Computed values

HSE06 run on AgCdO2 in P-1 finished: unit cell volume = 115.7 Å³, number of formula units Z = 2
MACE-MPA-0 (machine-learned potential) run on MgPt4Pd4 in I4/mmm finished: unit cell volume = 278.7 Å³, number of formula units Z = 2